r²SCAN run on monoclinic Y4HfN5 (C2/m) finished: net magnetic moment = 0.00 μB per formula unit
LDA run on Mn2FeSn3 (Cmmm) (remark: other calculations of this phase find no net moment) finished: net moment = 5.60 μB per formula unit
r²SCAN+rVV10 run on NiRuTaTe2 (P1) finished: total spin moment = 0.00 μB per formula unit
r²SCAN run on tetragonal FeCuSb (P4/nmm) finished: total magnetic moment = 2.60 μB/formula unit